| formula | space group | system | functional | remark | net magnetization [μB per atom] |
|---|---|---|---|---|---|
| Ti2Mo5Co | Pmmm | +1% strain applied along the [100] axis | r2SCAN | - | 0.1 |
| PbMn15S16 | R-3m | - | HSE06 | - | 0.2 |
| CdAsP | I212121 | - | r2SCAN | - | 0.0 |
| BaF3 | Pmmn | - | r2SCAN | - | 0.0 |
| VCu8 | I4/mmm | +4.5% strain applied along the [001] axis | HSE06 | not the ground state | 0.3 |
| La4ON2 | I4/mmm | - | r2SCAN | - | 0.0 |
| Cs6Ga17Ge4As13 | F-43m | - | r2SCAN+rVV10 | - | 0.0 |
| ilmenite ZnSnO3 | - | - | r2SCAN+U | - | 0.0 |